Simulation summary

Formula, Symmetry, Functional, Formation energy per atom [eV per atom]
As2 Ca1 Zn1, P4/nmm, r²SCAN, -0.8